Computed values

We ran GFN1-xTB (tight binding) on Ga7AlSbP2As5 (Pm) and found that its unit cell volume is 382.7 Å³ and its number of formula units Z is 1.
When Ta2Bi2O (tantalum bismuth oxide) (I4/mmm, tetragonal) is calculated with r2SCAN+rVV10, the unit cell volume (160 atoms) is 3474 Å³.
We ran GGA-PBE on In2AlPSb2 (Imm2, orthorhombic) and found that its unit cell volume is 370.1 Å³ and its number of atoms in the cell is 12.
When HfZrGe2As2 (P4mm, tetragonal) is calculated with HSE, the unit cell volume is 111.1 Å³ and the number of formula units Z is 1.
We ran r²SCAN on ScGaF6 (scandium gallium fluoride) (Fm-3m, cubic) and found that its unit cell volume (Z = 4) is 472.5 Å³.
We ran r²SCAN on Ca3InPd4 intermetallic (Im-3m, cubic) and found that its unit cell volume (Z = 2) is 320.8 Å³ and its volume per atom is 20.05 Å³.
When TaTiMo2 intermetallic (Cmmm, orthorhombic) is calculated with PET-OMat-S (machine-learned potential), the unit cell volume is 131.7 Å³, the number of formula units Z is 2 and the volume per atom is 16.46 Å³.
We ran PET-MAD-S 1.6 (machine-learned potential) on InAl5N6 (indium aluminum nitride) (P3m1, trigonal) and found that its unit cell volume (Z = 1) is 134.8 Å³.